Simulation summary

At the TM level, KNaCa2Cl2Br4 in Amm2 shows a cell volume of 567.6 Å³ and a number of formula units Z of 2. According to rev-vdW-DF2, Bi8SeS5Te6 in Pm has a conventional cell volume of 608.3 Å³ and a number of formula units Z of 1. At the r²SCAN+rVV10 level, Sc2ZrAs2Se in Immm shows a unit cell volume (Z = 2) of 242.8 Å³. At the GGA-PBEsol level, sodium calcium copper germanide (NaCa2Cu6Ge6) in I4/mmm shows a unit cell volume of 507.0 Å³, a number of atoms in the cell of 30 and a volume per atom of 16.90 Å³. At the HSE06 level, calcium gadolinium selenide (CaGd3Se4) in Cmmm (remark: not the ground state) shows a unit cell volume (Z = 2) of 397.1 Å³. At the r²SCAN level, In4GaSn2 intermetallic in R-3m shows a unit cell volume (hexagonal axes, 21 atoms) of 572.9 Å³. At the PW91 level, bcc Fe shows a volume of the conventional unit cell (2 atoms) of 22.91 Å³. According to r²SCAN, tantalum chloride (Ta2Cl) in C2/m has a cell volume V of 107.6 Å³ and a number of atoms in the cell of 6. At the GGA-PBEsol level, PrMo2Si2C in P4/mmm shows a unit cell volume of 94.98 Å³ and a number of atoms in the cell of 6. According to HSE06, nickel aluminum antimonide (NiAlSb) in F-43m has a cell volume V of 204.8 Å³ and a number of atoms in the cell of 12. At the PBEsol+U level, magnesium lead oxide (Mg2PbO4) in Fd-3m shows a cell volume V (Z = 8) of 667.9 Å³. At the MACE-MPA-0 (machine-learned potential) level, MgCd2SbClI2 in Pm shows a unit-cell volume (Z = 1) of 274.5 Å³ and a volume per atom of 39.21 Å³.